Calculated properties

cubic BaSnO3 in Pm-3m / G0W0 from r²SCAN (with r²SCAN's spin-orbit coupling added) / theoretical offset of the smallest direct gap above the band gap in G0W0 with SOC: 0.41 eV